MnCo6 (space group Cmcm)
functional: SevenNet-l3i5 (machine-learned potential)
unit cell volume (28 atoms): 316.4 Å³
volume per atom: 11.30 Å³